Y₅Lu₁₁O₂₄ (P1) was studied in r2SCAN meta-GGA, where its Lu 5d orbital occupancy per atom equals 1.2, its centre of gravity of the occupied Lu 5d states with respect to the top of the valence band equals -2.45 eV, its Lu 4f orbital occupancy per atom equals 14, its centre of gravity of the occupied Lu 4f states with respect to the top of the valence band equals -1.56 eV, its Y 4d orbital occupancy per atom equals 1.2 and its centre of gravity of the occupied Y 4d states with respect to the top of the valence band equals -2.42 eV.

Within r²SCAN+rVV10, SrP2 (P21/c) is found to have a density ρ of 3.44 g/cc, a formation energy ΔEcp relative to the most competing phases of 2 meV per atom and a cohesive energy per atom of 3.98 eV/atom.

Within r²SCAN+rVV10 shifted to the HSE06 gap, C₅H₉NO₆S (P-1) is found to have a long-wavelength index of refraction of 1.64, an optical permittivity ε_opt of 2.68, a refractive index at a wavelength of 589 nm of 1.66, an optical anisotropy Δn in the long-wavelength limit of 0.096, an optical anisotropy Δn (589 nm) of 0.096 and an Abbe no. of 44.

Within r²SCAN+rVV10, In₄Mg₇La₃ (C2/m) is found to have a shear modulus of 31 GPa and a Young's modulus of elasticity of 76 GPa.

Within r2SCAN meta-GGA, Ga₄ZnCdS₈ (P-4) is found to have an electric field gradient Vzz at Cd of 1.99 ×10²¹ V/m², a Cd-site field-gradient asymmetry parameter of 0.00, an electric field gradient Vzz at Zn of 1.93 ×10²¹ V/m², a Zn-site field-gradient asymmetry parameter of 0.00, an abs(CQ) for Zn of 5.70 MHz and a highest ν_NQR(Zn) of 1.71 MHz.

Within DD-RSH-CAM, an Oᵢ center in Pd₂La₂O₅ (P4₂/m) (remark: further charges may be stable) is found to have a (0/1−) defect level above the top of the valence band of 1.85 eV, a (0/1−) defect level below the bottom of the conduction band of 1.91 eV, a (1−/2−) defect level above the top of the valence band of 2.95 eV and a (1−/2−) defect level below the bottom of the conduction band of 0.82 eV.

a film of Cr₃Si on ZnSe(001) was studied in r2SCAN meta-GGA, where its energy per unit interface area equals 2.02 J m-2.

Ni₅B₃ (I4/mcm) was studied in r2SCAN meta-GGA, where its heat of formation equals -0.25 eV/atom.

Holes in Al₄Ba₃O₉ (P-1) was studied in HSE06 + SOC (remark: The holes are so heavy that they may hop rather than move in bands, which the calculation assumes), where its S (300 K, doping 1e+18 cm⁻³) equals 706 μV/K, its S (300 K, doping 1e+19 cm⁻³) equals 508 μV/K, its S (300 K, doping 1e+20 cm⁻³) equals 309 μV/K and its S (300 K, doping 1e+21 cm⁻³) equals 108 μV/K.

AlIn₂Ba₂ (C2/m) was studied in r2SCAN meta-GGA (remark: metallic, and in good metals electrons carry most of the heat), where its B/G ratio equals 1.91, its longitudinal sound velocity vL equals 3.13 km/s, its transverse sound velocity equals 1.74 km/s, its average speed of sound equals 1.94 km/s, its Debye temp. equals 176 K and its κL,min equals 0.34 W m⁻¹ K⁻¹.

Within r2SCAN meta-GGA, Sn₃Pd₄Sc₂ (P-3m1) is found to have a DOS(EF) (with SOC) of 0.44 per eV per atom.

Within r²SCAN+rVV10, Fm-3m Cu(111)/P-3m1 CaZn₂P₂(0001) is found to have a shortest film–substrate distance of 2.35 Å and an interface dipole (ID) of 0.725 eV.

Within r2SCAN meta-GGA, Mo₂V₉ (C2/m) is found to have a 44 component of the elastic stiffness tensor in Voigt notation of 49.0 GPa, a 55 component of the elastic stiffness tensor in Voigt notation of 62.1 GPa, a 66 component of the elastic stiffness tensor in Voigt notation of 51.6 GPa, a 15 component of the elastic stiffness tensor in Voigt notation of 23.8 GPa, a 25 component of the elastic stiffness tensor in Voigt notation of -26.2 GPa and a 35 component of the elastic stiffness tensor in Voigt notation of 19.3 GPa.

Within r2SCAN meta-GGA, W₄InSe₈ (F-43m) is found to have a centre of gravity of the occupied Se 4p states with respect to the top of the valence band of -3.74 eV.

TiV3Pb2Ge2 (P3m1) was studied in DFT-LDA, where its average volume per atom equals 17.4 Å3/atom.

ZrTe (P-6m2) (at 600 K) was studied in r2SCAN meta-GGA (remark: metallic, and in good metals electrons carry most of the heat; the lattice part leaves out scattering by electrons, so may be too high), where its lattice contribution to the thermal conductivity equals 12 W m⁻¹ K⁻¹, its monoisotopic lattice thermal conductivity equals 13 W m⁻¹ K⁻¹, its κph with boundary scattering for 100 nm grains equals 8.3 W m⁻¹ K⁻¹, its lattice heat diffusivity equals 7.2 mm²/s, its CV equals 1.69 MJ/(m³ K) and its heat-capacity-weighted anharmonic phonon linewidth as a percentage of frequency equals 0.77.

Within r2SCAN meta-GGA, SnZrSr₂O₆ (P2₁/c) is found to have a lattice constant a of 5.769 Å, a cell length b of 5.790 Å, a unit-cell edge length c of 9.991 Å, a density ρ of 5.862 g/cc, an average nearest-neighbor distance ⟨dNN⟩ of 2.164 Å and a lattice angle β of the conventional cell of 125.2 deg.

Within r2SCAN meta-GGA, Eu₅Ge₃ (I4/mcm) is found to have a DOS at EF of 0.96 per eV per atom.

inverse spinel magnesium gallium oxide (Imma) was studied in r2SCAN meta-GGA, where its 44 component of the elastic stiffness tensor in Voigt notation equals 135 GPa, its 55 component of the elastic stiffness tensor in Voigt notation equals 126 GPa and its 66 component of the elastic stiffness tensor in Voigt notation equals 69.4 GPa.

Within r2SCAN meta-GGA, InPdRhY (F-43m) (remark: metallic, and in good metals electrons carry most of the heat) is found to have a B/G ratio of 6.61, a longitudinal sound velocity vL of 4.06 km/s, a transverse sound velocity of 1.44 km/s, an average speed of sound of 1.64 km/s, a Debye temp. of 184 K and a κL,min of 0.55 W m⁻¹ K⁻¹.

TiU₂Rb₃S₆ (C2/m) was studied in r²SCAN+rVV10, where its average volume per atom equals 26.1 Å3/atom.

Al₃PdSr (I4mm) was studied in PET-OMat-S (machine-learned potential) (remark: without LO-TO splitting), where its highest-frequency Γ mode without LO–TO splitting equals 288 1/cm.

Within HSE06 hybrid DFT, Ba₂BrF₃ (P-3m1) is found to have a calculated smallest direct band-gap energy Eg,dir of 6.70 eV, a calculated band gap with SOC of 6.53 eV and a calculated direct band gap with SOC of 6.53 eV.

Within r²SCAN+rVV10, B₃N₃H₃Br₃ (Pnma) is found to have a vibrational Helmholtz free energy at 50 K of 155 meV per atom, a vibrational Helmholtz free energy at 100 K of 152 meV per atom, a vibrational Helmholtz free energy at 200 K of 140 meV per atom, a vibrational Helmholtz free energy at 298 K of 123 meV per atom, a vibrational Helmholtz free energy at 600 K of 44 meV per atom and a vibrational Helmholtz free energy at 1000 K of -103 meV per atom.

Within r2SCAN meta-GGA, SrEu2Ti2O7 (I4/mmm) is found to have an effective hole mass parallel to the ab plane of 24 mₑ.

Within r²SCAN+rVV10 with HSE06 band edges, a Gaᵢ center in 2H-gallium(III) antimonide (in the growth regime where the defect forms most readily) (remark: further charges may be stable) is found to have a formation energy (EF = Eg/2) of 1.53 eV.

Within r2SCAN meta-GGA, rubidium polyphosphate (RbPO₃) (P2₁/c) is found to have an effective mass mn* for electrons 2° away from the a axis of 0.55 mₑ and an effective mass of electrons in the plane perpendicular to that direction of 0.52 mₑ.

PtSi on AlN(0001) was studied in r²SCAN with HSE06 band edges (remark: this method failed its lab check), where its ΦBn equals 3.09 eV and its ΦBp equals 2.52 eV.

C₄H₆N₄O₈ (P-1) was studied in r²SCAN+rVV10, where its energy above the convex hull equals 759 meV per atom, its cohesive energy per atom equals 4.14 eV/atom and its density ρ equals 1.86 g/cc.

Cr₂AsSe (P-6m2) was studied in r2SCAN meta-GGA, where its Js equals 1.13 T and its spin polarization at EF equals 98 %.

Within r2SCAN meta-GGA, Sr2RhIr3Sb4 (P-4m2) is found to have a DOS(EF) (with SOC) of 0.43 per eV per atom.

InBa₂Ge₃ (Cm) was studied in r2SCAN meta-GGA, where its shear modulus equals 28.6 GPa, its Young's modulus of elasticity equals 70.4 GPa, its Poisson's ratio ν equals 0.23, its density ρ equals 5.63 g/cc, its inverse volume compressibility equals 42.9 GPa and its universal anisotropic index equals 0.89.